First-principles data

Compound	Space group	Functional	Result
WP	P-6m2	PET-MAD-S 1.6 (machine-learned potential)	cell volume 29.03 Å³; number of atoms in the cell 2; volume per atom 14.52 Å³
Hf2NbVGe2	#71	r²SCAN	cell volume (Z = 2) 207.5 Å³
monoclinic caustic soda	-	PBEsol	cell volume 62.85 Å³; number of formula units Z 2
silicon monoselenide (SiSe)	#36	r2SCAN+rVV10	cell volume (8 atoms) 195.1 Å³